{"formula": "Mo₂Mn₃Ge₃", "sg": "P6₃/mcm", "xc": "r²SCAN", "cell volume per atom [Å³/atom]": 15.4}
{"formula": "ZrPN₃", "sg": "C2/c", "xc": "r²SCAN", "energy above the hull (EAH) [meV/atom]": 0.0, "atomization energy per atom [eV atom⁻¹]": 5.89, "density [g/cm3]": 4.94}